We ran r2SCAN on Pr2MgIrO6 (P2_1/c) (remark: 4f levels left out) and found that its hull distance is 0.0 meV atom⁻¹, its crystal density is 8.02 g cm⁻³ and its total magnetic moment without the 4f contribution is 1 μB per formula unit.
We ran r2SCAN+rVV10 on divanadium pentoxide (P1) and found that its hull distance is 105 meV atom⁻¹, its cohesive energy is 5.85 eV/atom and its crystal density is 3.28 g cm⁻³. In experiments on V2O5 (Pmmn), the cohesive energy is 5.6292 eV per atom (0 K). In experiments on V2O5 (orthorhombic, Pmmn), the density is 3.35 g/cm³.
When Sr3SeO6 (R-3) is calculated with r2SCAN, the hull distance is 30 meV atom⁻¹, the cohesive energy is 4.78 eV/atom and the crystal density is 5.25 g cm⁻³.
When Na2ZnSnO4 (P2/m) is calculated with r2SCAN, the hull distance is 32 meV atom⁻¹, the cohesive energy is 4.10 eV/atom, the crystal density is 5.35 g cm⁻³ and the formation energy E_f calculated with spin–orbit coupling (SOC) is -1.817 eV/atom.
We ran r2SCAN on Cs2(UO2)2(SO4)3 (P-42_1m) and found that its hull distance is 0.0 meV atom⁻¹, its cohesive energy is 5.21 eV/atom, its crystal density is 4.73 g cm⁻³ and its formation energy E_f calculated with spin–orbit coupling (SOC) is -2.321 eV/atom. In experiments on Cs2(UO2)2(SO4)3 (P-421m), the density is 4.74 g/cm³ (experimental density).
When plutonium(III) oxybromide (P4/nmm) is calculated with r2SCAN, the hull distance is 0.0 meV atom⁻¹, the cohesive energy is 5.39 eV/atom, the crystal density is 8.57 g cm⁻³ and the formation energy E_f calculated with spin–orbit coupling (SOC) is -2.892 eV/atom. Experiment gives PuOBr (P4/nmm) a density of 9.07 g/cm³ (tetragonal, PbFCl type) and a formation enthalpy of -212.4 kcal/mol (298 K).
We ran r2SCAN+U on AgNiCrF6 (P-31c) and found that its hull distance is 27 meV atom⁻¹ and its crystal density is 4.52 g cm⁻³.
When silver(I) dicyanamide (Pnma) is calculated with r2SCAN+rVV10, the hull distance is 423 meV atom⁻¹, the cohesive energy is 5.10 eV/atom and the crystal density is 3.51 g cm⁻³.
When BiNiPaO6 (P312) is calculated with r2SCAN+U, the hull distance is 61 meV atom⁻¹, the crystal density is 8.45 g cm⁻³ and the formation energy E_f calculated with spin–orbit coupling (SOC) is -2.139 eV/atom.
We ran r2SCAN+rVV10 on SbBO3 (P-1) and found that its hull distance is 54 meV atom⁻¹, its cohesive energy is 5.51 eV/atom, its crystal density is 4.62 g cm⁻³ and its formation energy E_f calculated with spin–orbit coupling (SOC) is -1.969 eV/atom.
We ran r2SCAN on Na2InBS4 (I-4) and found that its hull distance is 73 meV atom⁻¹, its cohesive energy is 3.76 eV/atom and its crystal density is 2.90 g cm⁻³.
We ran r2SCAN+rVV10 on C12H14MoO3Si (P-1) and found that its hull distance is 300 meV atom⁻¹, its cohesive energy is 4.92 eV/atom and its crystal density is 1.69 g cm⁻³.
We ran r2SCAN+rVV10 on K2Ac2US6 (C2/m) and found that its hull distance is 92 meV atom⁻¹, its cohesive energy is 5.13 eV/atom, its crystal density is 4.56 g cm⁻³ and its formation energy E_f calculated with spin–orbit coupling (SOC) is -2.040 eV/atom.
When LaInMo2O8 (P-3m1) is calculated with r2SCAN+U, the hull distance is 190 meV atom⁻¹ and the crystal density is 3.87 g cm⁻³.
When Cs2Ba2USe6 (C2/m) is calculated with r2SCAN+rVV10, the hull distance is 72 meV atom⁻¹, the cohesive energy is 4.27 eV/atom, the crystal density is 4.75 g cm⁻³ and the formation energy E_f calculated with spin–orbit coupling (SOC) is -1.722 eV/atom.
We ran r2SCAN+rVV10 on RbAg2AuSe2 (Pnnm) and found that its hull distance is 59 meV atom⁻¹, its cohesive energy is 3.17 eV/atom, its crystal density is 6.79 g cm⁻³ and its formation energy E_f calculated with spin–orbit coupling (SOC) is -0.431 eV/atom.
We ran r2SCAN+rVV10 on Tl3TmY2Te6 (C2/m) (remark: 4f levels left out) and found that its hull distance is 0.0 meV atom⁻¹, its crystal density is 7.06 g cm⁻³ and its formation energy E_f calculated with spin–orbit coupling (SOC) is -1.195 eV/atom.
When Li4TbY3S8 (R-3m) is calculated with r2SCAN, the hull distance is 0.0 meV atom⁻¹ and the crystal density is 3.60 g cm⁻³.
When Li2CoMn(PO4)2 (P2_1/m) is calculated with r2SCAN+U, the hull distance is 2 meV atom⁻¹ and the crystal density is 3.61 g cm⁻³.
We ran r2SCAN+U+rVV10 on NiS2O6 (R3) and found that its hull distance is 133 meV atom⁻¹ and its crystal density is 3.23 g cm⁻³.
We ran r2SCAN+U on NiSb(PO4)2 (P2_1/m) and found that its hull distance is 118 meV atom⁻¹, its crystal density is 4.28 g cm⁻³ and its formation energy E_f calculated with spin–orbit coupling (SOC) is -1.968 eV/atom.
When K2Y2PuS6 (C2/m) is calculated with r2SCAN+rVV10, the hull distance is 33 meV atom⁻¹, the cohesive energy is 5.04 eV/atom, the crystal density is 3.77 g cm⁻³ and the formation energy E_f calculated with spin–orbit coupling (SOC) is -2.082 eV/atom.
When NaUI4Cl2 (C2) is calculated with r2SCAN+U, the hull distance is 56 meV atom⁻¹ and the crystal density is 4.34 g cm⁻³.
When NaMnPuBr6 (P-31c) is calculated with r2SCAN+U+rVV10, the hull distance is 29 meV atom⁻¹, the crystal density is 4.82 g cm⁻³ and the formation energy E_f calculated with spin–orbit coupling (SOC) is -1.638 eV/atom.